Computed values

Calculations on Ga₂Hf₃Ni₄Sb₂Zr (C2) (-1.2% uniaxial strain along [001]) with DFT-HSE06 yield a longest center-to-vertex distance in the Sb coordination polyhedron of 2.571 angstrom and a mean transverse normal strain of 0.306 %.